Task: estimate the r²SCAN result for IrNi2W in #59.
Answer: energy above hull 66 meV/atom, cohesive energy 6.25 eV/atom, states at Fermi level 0.75 per eV per atom, unenhanced Sommerfeld coefficient 7.08 mJ/(mol K²), density 16.18 g/cm³ and formation energy with spin-orbit coupling -0.147 eV/atom

Task: estimate the PBEsol+DMFT result for As2CoRh in #11.
Answer: electronic heat capacity coefficient γ 8.120 mJ/(mol K²)

Q: What does PBEsol+DMFT give for L12 Ir3V (pressure: 6 GPa)?
A: The electronic heat capacity coefficient γ is 5.244 mJ/(mol K²).

Task: estimate the r2SCAN+rVV10 result for Bi4Th3 in #220.
Answer: isochoric heat capacity (50 K) 107.1 J/(mol K), isochoric heat capacity (100 K) 152.6 J/(mol K), isochoric heat capacity (200 K) 168.7 J/(mol K), isochoric heat capacity (298 K) 172.2 J/(mol K), isochoric heat capacity (600 K) 173.6 J/(mol K) and isochoric heat capacity (1000 K) 174.3 J/(mol K)

Q: What does r2SCAN+rVV10 give for melt-quenched amorphous Ge32Sb27Te41 (remark: a learned potential made the glass)?
A: The vibrational entropy at 300 K is 5.54 k_B per atom and the zero-point energy is 20.6 meV/atom.

Task: estimate the r2SCAN+rVV10 result for CdI2-type GeI2 in P-3m1.
Answer: isochoric heat capacity (50 K) 48.6 J/(mol K), isochoric heat capacity (100 K) 66.0 J/(mol K), isochoric heat capacity (200 K) 72.3 J/(mol K), isochoric heat capacity (298 K) 73.8 J/(mol K), isochoric heat capacity (600 K) 74.4 J/(mol K) and isochoric heat capacity (1000 K) 74.7 J/(mol K)

Task: estimate the r²SCAN result for Al3Co2Y in #74.
Answer: energy above hull 78 meV/atom, cohesive energy 4.50 eV/atom, states at Fermi level 0.51 per eV per atom, unenhanced Sommerfeld coefficient 7.14 mJ/(mol K²) and density 5.02 g/cm³

Q: What does PBEsol+DMFT give for the (110) surface of IrNiSi in F-43m (3.8 Å film)?
A: The electronic heat capacity coefficient γ is 13.539 mJ/(mol K²).

Task: estimate the r²SCAN result for Sr2Pd6CuSi in C2/m.
Answer: energy above hull 102 meV/atom, cohesive energy 4.21 eV/atom, states at Fermi level 0.33 per eV per atom, unenhanced Sommerfeld coefficient 7.7 mJ/(mol K²) and density 7.54 g/cm³

Task: estimate the r2SCAN+rVV10 result for MnTa2S6 in C2/m.
Answer: vibrational entropy (50 K) 20.7 J/(mol K), vibrational entropy (100 K) 65.7 J/(mol K), vibrational entropy (200 K) 160.2 J/(mol K), vibrational entropy (298 K) 234.0 J/(mol K), vibrational entropy (600 K) 379.8 J/(mol K) and vibrational entropy (1000 K) 492.3 J/(mol K)

Q: What does r²SCAN give for LiPu4Tl5 in #123?
A: The energy above hull is 1 meV/atom, the cohesive energy is 2.77 eV/atom, the states at Fermi level is 1.09 per eV per atom, the unenhanced Sommerfeld coefficient is 25.8 mJ/(mol K²), the density is 12.83 g/cm³ and the formation energy with spin-orbit coupling is -0.294 eV/atom.

Q: What does r2SCAN+U+rVV10 give for Br2Mn4O7SiTe in #11?
A: The vibrational entropy (50 K) is 44 J/(mol K), the vibrational entropy (100 K) is 125 J/(mol K), the vibrational entropy (200 K) is 267 J/(mol K), the vibrational entropy (298 K) is 376 J/(mol K), the vibrational entropy (600 K) is 604 J/(mol K) and the vibrational entropy (1000 K) is 788 J/(mol K).

Q: What does r²SCAN give for In4Rh2Ti5 in #55?
A: The energy above hull is 0.0 meV/atom, the cohesive energy is 4.48 eV/atom, the states at Fermi level is 0.48 per eV per atom, the unenhanced Sommerfeld coefficient is 12.4 mJ/(mol K²) and the density is 7.67 g/cm³.

Task: estimate the PET-OMAD-S (machine-learned potential) result for Al2As2InSb in #156.
Answer: lowest optical phonon at the zone centre (negative if imaginary) 44.49 cm⁻¹, mean linear thermal expansion coefficient at 300 K 3.876 10⁻⁶/K, thermal expansion coefficient across the c axis at 300 K 2.792 10⁻⁶/K, thermal expansion coefficient along the c axis at 300 K 6.045 10⁻⁶/K, mean Grüneisen parameter at 300 K 0.454 and heat capacity at constant pressure at 300 K 138.06 J/(mol K)

Task: estimate the PET-OMAD-S (machine-learned potential) result for AuCu2 in Immm.
Answer: lowest optical phonon at the zone centre (negative if imaginary) 117.5 cm⁻¹, mean linear thermal expansion coefficient at 300 K 15.22 10⁻⁶/K, mean Grüneisen parameter at 300 K 2.334, heat capacity at constant pressure at 300 K 74.19 J/(mol K) and entropy at 298.15 K 113.40 J/(mol K)

Q: What does r²SCAN give for InPdY in #189?
A: The energy above hull is 0.0 meV/atom, the cohesive energy is 4.44 eV/atom, the states at Fermi level is 0.76 per eV per atom, the unenhanced Sommerfeld coefficient is 5.37 mJ/(mol K²) and the density is 7.89 g/cm³.